When a TbTe(100)/MgB4(100) junction is calculated with r²SCAN+rVV10, the shortest nearest-neighbour distance across the interface is 2.59 angstrom.
We ran DFT-r2SCAN on InLa2Sn9 (space group P4/mmm, #123) and found that its real permittivity ε′ at 633 nm is -25 and its ε2 at 633 nm is 24.
When the (001) surface of Ca2MgRh4Ge3 (space group P-4m2) (ending in Ge over 2 Rh and, on the other side, ending in Ca over Rh) is calculated with DFT-r2SCAN, the mean surface energy γ is 1.31 J/m² and the directionally averaged mean tensile surface stress f is 1.1 N/m.
We ran r²SCAN+rVV10 on zinc blende indium antimonide (evaluated at temperature T = 300 K) and found that its cubic anharmonic force as a percentage of the harmonic force at classical thermal displacements is 20, its four-phonon scattering as a percentage of all scattering of heat-carrying phonons is 25 and its coherence contribution to lattice thermal conductivity in percent is 1.
We ran r²SCAN+rVV10 shifted to the HSE06 gap on KCdIrCl6 (space group P312) and found that its lowest photon energy with direct absorption coefficient α_dir ≥ 1 μm⁻¹ is 3.92 eV, its calculated energy difference ΔE (absorption onset minus band gap) is 0.15 eV, its lowest photon energy with direct absorption coefficient α_dir ≥ 10 μm⁻¹ is 5.49 eV, its 589 nm absorption coefficient due to k-conserving transitions is 0.00 per μm and its photovoltaic efficiency limit of a 0.5 μm film from direct optical transitions is 0.1 %.
When MnNi2Pd (space group P4/mmm) is calculated with DFT-r2SCAN, the magnetic moment is 1.37 Bohr magnetons per atom.
When PbSSeSn (space group P2/m, #10) is calculated with MACE-MPA-0 (machine-learned potential), the lowest Γ-point phonon frequency excluding acoustic modes (imaginary reported as negative) is -73.43 cm⁻¹.
We ran DFT-r2SCAN on Pb6SiS8 (space group F-43m) (remark: doubtful) and found that its average electron effective mass is 0.46 m_e.
We ran r²SCAN+U+rVV10 on Br8Fe7O18Sb10 (space group P-1, #2) and found that its C11 is 47.1 GPa, its C12 is 27.3 GPa, its C13 is 30.0 GPa, its C22 is 56.7 GPa, its C23 is 22.1 GPa and its C33 is 60.2 GPa.
When nitrogen incorporated on the oxygen sublattice adjacent to nitrogen incorporated on the oxygen sublattice in hexagonal lanthana is calculated with PBE0 (remark: the host may rearrange around N_O–N_O(+8); N_O–N_O(+8) may not be converged; N_O(+4) may not be converged; a level of N_O–N_O may be missing), the Eb ((N(O)-N(O)) (q = +8) from N(O) (q = +4) + N(O) (q = +4), positive means attraction) is -0.84 eV.
We ran DFT-r2SCAN on the (31-1) surface of Ag2TiO3 (space group C2/c) (ending in half a plane of O over half a plane of O and Ag) and found that its surface formation energy is 0.54 J/m².
When BaCuF5 (space group Immm) is calculated with DFT-r2SCAN, the Ba RMS displacement per axis at 298 K is 0.108 angstrom, the Cu RMS displacement per axis at 298 K is 0.099 angstrom and the F RMS displacement per axis at 298 K is 0.137 angstrom.